Compound; Space group; Functional; Result
LiBa4AuC2O10; I-42m; GGA-PBEsol; unit-cell volume (36 atoms) 510.4 Å³
InGaS2; P63mc; PET-MAD-S 1.6+D3(BJ) (machine-learned potential); "unit-cell volume (8 atoms) 190.3 Å³; volume per atom 23.79 Å³"
Ga3B2P3Sb2; R3m; HSE06 hybrid DFT; "unit-cell volume (hexagonal axes) 586.7 Å³; number of formula units Z 3"
In2Ga2AlN5; I-4m2; GFN1-xTB (tight binding); "unit-cell volume 288.5 Å³; number of formula units Z 2"